DFT-HSE06 predicts that AgAs2O6 in C2/m has a calculated direct gap Eg^dir of 2.11 eV and a ρ_calc of 5.94 g/cm³.
DFT-r2SCAN predicts that ZrTiNi3Pt3 in #194 has a ΔEf of -0.71 eV per atom.